1. α-silver gallate (R-3m): r2SCAN unit cell volume (hexagonal axes) 143.6 Å³, number of atoms in the cell 12, volume per atom 11.97 Å³